{"formula": "film of Si0.6B0.4O1.8 on 4H-SiC", "xc": "r²SCAN with hybrid band edges", "remark": "a learned potential made the glass", "hole barrier [eV]": 3.885}
{"formula": "HfO2 covered by crystalline Ta3Ni, with 7 O/nm² at the interface", "xc": "r²SCAN with HSE06 band edges", "remark": "a learned potential made the glass; doubtful", "hole barrier [eV]": 3.927}
{"formula": "Cmcm HfGe2(010) on Cmc21 Bi2GeO5(100)", "xc": "r²SCAN+rVV10 with HSE06 band edges", "remark": "this method failed a lab check: a barrier's change between two metals on one substrate", "hole barrier [eV]": 2.75}
{"formula": "HfO2 covered by crystalline CuTc, with 2 O/nm² at the interface", "xc": "r²SCAN with HSE06 band edges", "remark": "a learned potential made the glass; doubtful", "hole barrier [eV]": 3.288}